{"compound": "beta-AuSe", "space_group": "C2/m", "system": "+0.5% uniaxial strain along [001]", "method": "HSE06+D3(BJ)", "lowest optical phonon at the zone centre (negative if imaginary) [cm⁻¹]": 55.95}
{"compound": "Sc₃Cu₂Sn₃", "space_group": "No. 189", "method": "DFT-PBEsol", "lowest optical phonon at the zone centre (negative if imaginary) [cm⁻¹]": 73.80}
{"compound": "In3GaP2As2", "space_group": "Amm2", "system": "+3.38% shear strain between [100] and [010]", "method": "DFT-PBEsol", "lowest optical phonon at the zone centre (negative if imaginary) [cm⁻¹]": 43.43}
{"compound": "delafossite silver indium oxide", "system": "-2% uniaxial strain along [11-20]", "method": "WC", "lowest optical phonon at the zone centre (negative if imaginary) [cm⁻¹]": 72.57}
{"compound": "Y₂CN₂O₂", "space_group": "No. 164", "system": "-1.5% biaxial strain in the (0001) plane", "method": "DFT-r2SCAN", "lowest optical phonon at the zone centre (negative if imaginary) [cm⁻¹]": 118.8, "mean lattice thermal conductivity at 300 K [W/(m K)]": 11.46, "lattice thermal conductivity across the c axis at 300 K [W/(m K)]": 13.26, "lattice thermal conductivity along the c axis at 300 K [W/(m K)]": 7.869, "mean lattice thermal conductivity at 300 K with a single isotope of each element [W/(m K)]": 11.46}
{"compound": "ordered Hg₀.₂₅Cd₀.₇₅Se₀.₅Te₀.₅", "space_group": "No. 35", "method": "PET-OMAD-S (machine-learned potential)", "lowest optical phonon at the zone centre (negative if imaginary) [cm⁻¹]": 18.31}
{"compound": "ZrSn2S4Se2", "space_group": "Cm", "system": "+0.75% biaxial strain in the (010) plane", "method": "PET-OMat-S+D3(BJ) (machine-learned potential)", "lowest optical phonon at the zone centre (negative if imaginary) [cm⁻¹]": 39.18}
{"compound": "Li₃WO₃F₃", "space_group": "No. 146", "method": "DFT-HSE06", "lowest optical phonon at the zone centre (negative if imaginary) [cm⁻¹]": 151.7}